Calculated properties

| compound | symmetry | theory | result |
|---|---|---|---|
| Cs$_2$MoI$_6$ | Fm-3m | r2SCAN+U+rVV10 | shortest Mo–I distance 2.82 angstrom; shortest Cs–I distance 4.04 angstrom |
| La$_5$Fe$_2$Te$_2$ | Cmce | r2SCAN+rVV10 | minimum Fe–Fe interatomic distance 2.47 angstrom; shortest La–Fe distance 3.06 angstrom; shortest La–Te distance 3.33 angstrom |
| C10H22Cl2N2O4 | P-1 | r2SCAN+rVV10 | shortest H–N distance 1.03 angstrom; shortest C–H distance 1.09 angstrom; shortest C–O distance 1.25 angstrom; shortest C–Cl distance 1.80 angstrom |
| Y4Pd3Al | Pmm2 | r²SCAN | shortest Pd–Al distance 2.75 angstrom; minimum Pd–Pd interatomic distance 2.86 angstrom; shortest Y–Pd distance 2.88 angstrom |
| LaCuOS | P4/nmm | r²SCAN | shortest La–O distance 2.36 angstrom; shortest Cu–S distance 2.40 angstrom |
| Ca5Al2Si3O14 | C2/c | r²SCAN | shortest Si–O distance 1.59 angstrom; shortest Al–O distance 1.87 angstrom; shortest Ca–O distance 2.24 angstrom |
| Ba$_3$O$_2$(PO$_4$) | Cm | r²SCAN | shortest P–O distance 1.54 angstrom; shortest Ba–O distance 2.50 angstrom |
| CsZr$_2$Cl$_7$ | P2$_1$/m | r2SCAN+rVV10 | shortest Zr–Cl distance 2.40 angstrom; shortest Cs–Cl distance 3.56 angstrom |
| Ca$_2$IrPdSn$_4$ | Amm2 | r²SCAN | shortest Ir–Sn distance 2.75 angstrom; shortest Pd–Sn distance 2.77 angstrom; shortest Ca–Pd distance 3.03 angstrom; shortest Ca–Ir distance 3.04 angstrom |
| PtAu$_2$Zn$_3$ | C2/c | r²SCAN | shortest Pt–Zn distance 2.58 angstrom; shortest Au–Zn distance 2.65 angstrom |
| Pd$_2$Te$_3$Se | C2/m | r2SCAN+rVV10 | shortest Pd–Se distance 2.53 angstrom; shortest Pd–Te distance 2.66 angstrom |
| Mg3Au2Zn2 | Cmmm | r²SCAN | minimum Zn–Zn interatomic distance 2.44 angstrom; shortest Au–Zn distance 2.64 angstrom; shortest Mg–Zn distance 2.81 angstrom; minimum Mg–Mg interatomic distance 2.93 angstrom |
| YNi$_6$Zn$_6$ | Immm | r²SCAN | shortest Ni–Zn distance 2.42 angstrom; minimum Ni–Ni interatomic distance 2.45 angstrom; minimum Zn–Zn interatomic distance 2.54 angstrom; shortest Y–Zn distance 2.82 angstrom |
| MgCoSn | P4/nmm | r²SCAN | shortest Co–Sn distance 2.59 angstrom; shortest Mg–Co distance 2.74 angstrom |
| C$_7$H$_{11}$NO$_8$Sr | P-1 | r2SCAN+rVV10 | shortest O–H distance 0.97 angstrom; shortest C–H distance 1.08 angstrom; shortest C–O distance 1.25 angstrom; shortest C–N distance 1.33 angstrom; minimum C–C interatomic distance 1.39 angstrom; shortest Sr–O distance 2.56 angstrom |
| C12H16I3KMnO15 | P1, No. 1 | r2SCAN+U+rVV10 | shortest H–O distance 0.98 angstrom; shortest H–C distance 1.09 angstrom; shortest C–O distance 1.21 angstrom; shortest Mn–O distance 2.16 angstrom; shortest H–I distance 2.48 angstrom; shortest K–O distance 2.73 angstrom |